Compound & Space group & System & Theory & Remark & Mean carrier speed at the Fermi energy [10⁵ m/s] \\
\hline
anti-CdI2-type tantalum hemicarbide & - & uniaxial strain ∥ [0001]: +3% & PBE & doubtful & 3.830 \\
epsilon-titanium dihydride & I4/mmm & 9 GPa & AM05 & doubtful & 2.810 \\